Simulation summary

According to DFT (r2SCAN), Pd5Pt [P-6m2] has a size of the spin moment per palladium atom with spin-orbit interaction included of 0.44 Bohr magnetons, a size of the spin moment per platinum atom with spin-orbit interaction included of 0.35 Bohr magnetons and a net spin moment with SOC of 2.48 μB per formula unit.

According to DFT (r2SCAN), ScZr2Sn2 [P4/mbm] has a size of the spin moment per zirconium atom with spin-orbit interaction included of 0.22 Bohr magnetons.

At the DFT (r2SCAN) level, CeIrAlH2 [P6_3/mmc] shows a size of the spin moment per cerium atom with spin-orbit interaction included of 0.87 Bohr magnetons.

At the DFT (r2SCAN) level, BiCuF5 [C2/c] shows a size of the spin moment per copper atom with spin-orbit interaction included of 0.74 Bohr magnetons.

At the r2SCAN+U+rVV10 level, LiTlCuBr4 [P-1] shows a size of the spin moment per copper atom with spin-orbit interaction included of 0.46 Bohr magnetons.

According to DFT (r2SCAN), BiRuSbO6 [P-31c] has a size of the spin moment per ruthenium atom with spin-orbit interaction included of 1.12 Bohr magnetons.

At the DFT (r2SCAN) level, LaBePuN3 [P-1] shows a size of the spin moment per plutonium atom with spin-orbit interaction included of 3.40 Bohr magnetons, a size of the spin moment per nitrogen atom with spin-orbit interaction included of 0.07 Bohr magnetons and a net spin moment with SOC of 3.84 μB per formula unit.

According to r2SCAN+rVV10, NiMnFeTe3 [P2_1/m] has a size of the spin moment per nickel atom with spin-orbit interaction included of 0.38 Bohr magnetons, a size of the spin moment per manganese atom with spin-orbit interaction included of 3.90 Bohr magnetons and a size of the spin moment per iron atom with spin-orbit interaction included of 3.06 Bohr magnetons.

According to r2SCAN+U, CaCuPtO4 [Imma] has a size of the spin moment per copper atom with spin-orbit interaction included of 0.67 Bohr magnetons.

At the r2SCAN+U+rVV10 level, Cu2NpBr6 [P2_1/c] shows a size of the spin moment per neptunium atom with spin-orbit interaction included of 2.85 Bohr magnetons.

According to DFT (r2SCAN), Ce2CrIrP2O2 [P-4m2] has a size of the spin moment per cerium atom with spin-orbit interaction included of 0.57 Bohr magnetons, a size of the spin moment per chromium atom with spin-orbit interaction included of 2.47 Bohr magnetons and a net spin moment with SOC of 3.66 μB per formula unit.

According to DFT (r2SCAN), RhPd12Au3 [P4/mmm] has a size of the spin moment per rhodium atom with spin-orbit interaction included of 1.37 Bohr magnetons and a net spin moment with SOC of 4.67 μB per formula unit.